First-principles data

CaZnTi2O6 in P42mc was studied in r²SCANh, where its calculated least direct gap equals 3.33 eV, its density equals 4.73 g/cm³ and its energy above competing phases equals 16 meV/atom. Within r²SCAN+rVV10, corrected for spin-orbit coupling, tantalum trichloride (TaCl3) in C2/m, No. 12 is found to have a calculated least direct gap of 0.63 eV.